compound; space group; case; functional; remark; total magnetic moment per atom [μ_B/atom]
tetragonal Ti4MnCo3; P4/mmm; -; DFT-r2SCAN; -; 0.26
tetragonal MnRh5S; P4/mmm; -; DFT-r2SCAN; -; 0.51
NbW3Fe8; P3m1; -; DFT-r2SCAN; -; 1.72
monoclinic Mg2BN2Br; C2/c; -; r2SCAN+rVV10; -; 0.00
monoclinic PbCuF4; C2/m; -; PBEsol+SOC; -; 0.17
orthorhombic Ta2Nb3V2B4C4; Immm; -; DFT-r2SCAN; -; 0.00
θ-Al2O3; C2/m; -; r2SCAN+rVV10; -; 0.00
monoclinic K2Li2PaTe4; C2/m; -; r2SCAN+rVV10; -; 0.00
tetragonal La3Si2; P4/mbm; -; DFT (LDA); -; 0.00
triclinic InWO3; P-1; -; DFT-r2SCAN; -; 0.00
Zn3Ni3Sb4O16; P21/c; -; r2SCAN+U; the magnetic order is undecided; 0.08
tetragonal ScMn2Al5; I4/mmm; (001) in-plane biaxial strain of +0.8%; DFT-r2SCAN; -; 0.00